| Formula | Symmetry | Functional | Result |
|---|---|---|---|
| francium indium oxide FrInO | No. 64 | r²SCAN+rVV10 | E above hull 0.0 meV per atom; electronic density of states at the Fermi level N(EF) 0.018 per eV per atom; band-structure Sommerfeld coefficient γ_band 0.12 mJ/(mol K²); theoretical density 7.06 g cm⁻³; ΔEf with SOC -1.257 eV per atom |
| SrCa2Ga3 | Cmmm | DFT-r2SCAN | E above hull 91 meV per atom; cohesive energy Ec 2.85 eV per atom; electronic density of states at the Fermi level N(EF) 0.47 per eV per atom; band-structure Sommerfeld coefficient γ_band 6.66 mJ/(mol K²); theoretical density 4.02 g cm⁻³ |